Ga<sub>2</sub>Ni<sub>3</sub>Y (space group No. 191)
functional: r2SCAN
reflectance at 450 nm: 46 %
reflectance at 550 nm: 59 %
reflectance at 633 nm: 65 %
reflectance at 650 nm: 64 %

AlAu<sub>2</sub>Zr (space group No. 71)
functional: HSE03
calculated VBM–CBM gap: 0.00 eV

AsGaIn<sub>4</sub>P<sub>4</sub> (space group No. 44)
functional: PET-OMat-S (machine-learned potential)
bulk modulus B: 59 GPa

FeGa<sub>2</sub>Ti (space group No. 123)
functional: r2SCAN
worst-axis resistivity scaling figure of merit ρ<sub>0</sub> × λ: 37.4 ×10⁻¹⁶ Ω m²

Sc3AlO6 (space group R-3), (10-11) surface, ending in half a plane of Sc over O and O, from the bulk band edges
functional: r2SCAN
conduction band minimum below the vacuum level: 1.04 eV

FePdBr5 (space group C2/c)
functional: r²SCAN+U+rVV10
electron effective mass perpendicular to the bc plane: 0.43 mₑ
conduction-band effective mass along c: 2.6 mₑ

non-crystalline In<sub>2</sub>O<sub>3</sub>-ZnO (46 mol% In<sub>2</sub>O<sub>3</sub>, balance ZnO)
functional: r2SCAN
remark: a learned potential made the glass
static relative permittivity: 14.703

Al<sub>2</sub>LaPt<sub>3</sub> (space group No. 63)
functional: r2SCAN
5d orbital population per La atom (occupied states): 1.9
band center ε_5d − E<sub>F</sub> of occupied La states: -2.88 eV
4f orbital population per La atom (occupied states): 0.2
band center ε_4f − E<sub>F</sub> of occupied La states: -2.28 eV
5d orbital population per Pt atom (occupied states): 9.1
band center ε_5d − E<sub>F</sub> of occupied Pt states: -3.52 eV

Ge<sub>3</sub>LaPt (space group No. 10)
functional: r2SCAN
electric field gradient V<sub>zz</sub> at La: 2.58 ×10²¹ V/m²
EFG asymmetry parameter η at the La site: 0.71
magnitude of C<sub>Q</sub>(La): 12.9 MHz
highest La NQR frequency: 2.61 MHz

BaCu<sub>7</sub>Zn<sub>5</sub> (space group No. 44)
functional: r2SCAN
enthalpy of formation: -0.02 eV per atom

FeNi<sub>3</sub> (space group No. 12)
functional: r2SCAN
elastic constant C<sub>11</sub>: 387 GPa
elastic constant C<sub>12</sub>: 98.3 GPa
elastic constant C<sub>13</sub>: 143 GPa
elastic constant C<sub>22</sub>: 363 GPa
elastic constant C<sub>23</sub>: 142 GPa
elastic constant C<sub>33</sub>: 321 GPa

S<sub>3</sub>SbY (space group No. 11)
functional: r²SCAN+rVV10
electric field gradient V<sub>zz</sub> at Y: -2.92 ×10²¹ V/m²
EFG asymmetry parameter η at the Y site: 0.41
electric field gradient V<sub>zz</sub> at Sb: -15.9 ×10²¹ V/m²
EFG asymmetry parameter η at the Sb site: 0.36
magnitude of C<sub>Q</sub>(Sb): 209 MHz
highest Sb NQR frequency: 61.1 MHz

AgInSe<sub>2</sub>(101) (I-42d)/InSb(110) (F-43m)
functional: r²SCAN+rVV10
ideal work of separation: 0.616 J/m2
minimum interfacial distance: 2.69 Å
interface dipole Δ: 0.632 eV

AlBIn<sub>4</sub>Ir<sub>4</sub> (space group No. 12)
functional: LDA
DOS within ~0.2 eV of E<sub>F</sub>: 0.321 states/eV per atom

Ba<sub>2</sub>IrO<sub>6</sub>Rb<sub>2</sub> (space group No. 12)
functional: r2SCAN
average spin moment m<sub>s</sub> per Ir site including the moments it induces: 3 Bohr magnetons

CdS(10-10) (P6<sub>3</sub>mc)/CaZn<sub>2</sub>P<sub>2</sub>(0001) (P-3m1)
functional: r²SCAN+rVV10
ideal work of separation: 0.93 J/m2
minimum interfacial distance: 2.32 Å
interface dipole Δ: 0.75 eV

HfNiZn (space group No. 189)
functional: r2SCAN
worst-axis resistivity scaling figure of merit ρ<sub>0</sub> × λ: 18.4 ×10⁻¹⁶ Ω m²

Cr<sub>2</sub>Nb<sub>4</sub>Si<sub>5</sub> (space group No. 72), neutral silicon-site vacancy (VSi), 8j site at (0.08, 0.57, 0), Si-rich conditions
functional: r2SCAN
unrelaxed E<sub>form</sub>: 2.38 eV
total magnetic moment change ΔM: 0.0 Bohr magnetons

Br<sub>6</sub>NaTlZr (space group No. 163)
functional: r²SCAN+rVV10
avg. Bader charge (Na): 0.87 e
avg. Bader charge (Tl): 0.73 e
avg. Bader charge (Zr): 2.29 e
avg. Bader charge (Br): -0.65 e

AgAuSn<sub>4</sub> (space group No. 10), Mössbauer hyperfine parameters of 119Sn
functional: r2SCAN
mean IS (vs. CaSnO<sub>3</sub> or SnO<sub>2</sub>): 2.62 mm/s

O<sub>17</sub>Sb<sub>2</sub>Sc<sub>2</sub>Sr<sub>7</sub>Ti<sub>4</sub>V<sub>2</sub> (space group No. 139), double counting: following, bands: pbesol, kelvin: 600
functional: PBEsol+DMFT at 600 K
relative DMFT spectral weight of the magnetic ions at the poorer gap edge (taken as 0 for no gap or a gap set by a wide band): 0.00 %

BiCu<sub>2</sub>O<sub>7</sub>Sr<sub>2</sub>Y (space group No. 46)
functional: r2SCAN
Cu–O nearest-neighbor distance: 1.90 Å
Bi–O nearest-neighbor distance: 2.17 Å
Y–O nearest-neighbor distance: 2.39 Å
Sr–O nearest-neighbor distance: 2.65 Å

AgFeO4 (space group P-1), at 300 K
functional: r²SCAN+U
percentage ratio of third-order to harmonic forces under classical thermal sampling: 18
percentage of the inverse lifetime of heat-carrying phonons due to four-phonon collisions: 22
percentage of lattice thermal conductivity from wave-like tunnelling: 8

thiospinel FeS<sub>4</sub>Sc<sub>2</sub>
functional: r²SCAN shifted to the HSE06 gap
direct optical absorption coefficient α at λ = 589 nm: 0.00 per μm
limiting efficiency of a 0.5-micrometre-thick solar cell based on the direct absorption spectrum: 8.3 %

C16H14Ag2CuN6 (space group C2/c)
functional: r²SCAN+rVV10
300 K effective density of valence-band states N<sub>V</sub>: 1.8e+20 cm⁻³
valence-band separation E<sub>v1</sub> − E<sub>v2</sub> within the VBM spin channel: 0.54 eV
ΔE to VB top of opposite spin: 0.01 eV

Sc<sub>3</sub>Zn<sub>8</sub> (space group No. 71)
functional: r2SCAN
energy width ΔE of the hyperbolic window: 0.00 eV
mean interband ε″ (800–2500 nm): 35

PrRh4B4 (space group P42/nmc)
functional: r2SCAN
average atomic basin volume of praseodymium from Bader analysis: 16.7 Å3
average atomic basin volume of rhodium from Bader analysis: 14.8 Å3
average atomic basin volume of boron from Bader analysis: 8.0 Å3

Mg6RuTe2 (space group P-62m)
functional: r2SCAN
electric field gradient V<sub>zz</sub> at Ru: 14.5 ×10²¹ V/m²
EFG asymmetry parameter η at the Ru site: 0.00
magnitude of C<sub>Q</sub>(Ru): 161 MHz
highest Ru NQR frequency: 48.4 MHz
electric field gradient V<sub>zz</sub> at Te: -11.9 ×10²¹ V/m²
EFG asymmetry parameter η at the Te site: 0.00

YIr5Si2 (space group Immm)
functional: r2SCAN
4d orbital population per Y atom (occupied states): 2.0
band center ε_4d − E<sub>F</sub> of occupied Y states: -2.87 eV
5d orbital population per Ir atom (occupied states): 8.0
band center ε_5d − E<sub>F</sub> of occupied Ir states: -3.19 eV
3p orbital population per Si atom (occupied states): 2.7
band center ε_3p − E<sub>F</sub> of occupied Si states: -4.88 eV

Al<sub>2</sub>BaS<sub>6</sub>Sn (space group No. 15), at T = 300 K
functional: r²SCAN+rVV10
lattice contribution to the thermal conductivity parallel to a: 1.8 W m-1 K-1
b-direction phonon thermal conductivity k<sub>ph</sub>: 1.7 W m-1 K-1
LTC along the c-axis: 2.5 W m-1 K-1

germanium nitride (space group No. 74)
functional: HSE06
calculated VBM–CBM gap: 2.05 eV

Ag<sub>2</sub>BaMgO<sub>8</sub>V<sub>2</sub> (space group No. 147), silver-site vacancy (v<sub>Ag</sub>), at the chemical potentials of the host's decomposition phases
functional: r²SCAN with HSE06 band edges
remark: further charges may be stable
defect formation energy with E<sub>F</sub> halfway between the VBM and CBM: -0.07 eV